When tetragonal Ba$_4$Mn$_2$Hf$_2$O$_{11}$ [P4$_2$/mmc, no. 131] is calculated with hybrid DFT (HSE06), the mean altermagnetic splitting in HSE06 is 0.221 eV.
We ran a test of r2SCAN+rVV10's magnetic order (no splitting calculated) on triclinic Ag$_2$TaXeF$_{11}$ [P1, no. 1] and found that its mean altermagnetic splitting in HSE06 is 0.000 eV.
When orthorhombic copper metagermanate [Pnma, no. 62] is calculated with a study of an altermagnet's splitting in HSE06 (with r2SCAN+U's k-mesh correction) (remark: from a coarse k-mesh), the mean altermagnetic splitting in HSE06 is 0.013 eV.